Simulation summary

## CdBe2F6 (space group C2/c)
r2SCAN results
valence-band separation Ev1 − Ev2: 0.00 eV

## C13H18O2S5 (space group C2/c, monoclinic)
r²SCAN+rVV10 results
valence-band separation Ev1 − Ev2: 0.02 eV